Calculated properties

Within r²SCAN, from the Fermi surface, Pd2SbTe (P-6m2) is found to have an average plasma frequency of 5.53 eV.

Within r²SCAN, from the Fermi surface, monoclinic HfMo$_7$ (C2/m) is found to have an average plasma frequency of 6.18 eV.

beta-Sr$_2$GeN$_2$ was studied in r²SCAN+rVV10, from the Fermi surface, where its average plasma frequency equals 0.73 eV.

Within r²SCAN+rVV10, from the Fermi surface, rhombohedral In$_3$Te$_4$ (R$\bar{3}$m) is found to have an average plasma frequency of 3.21 eV.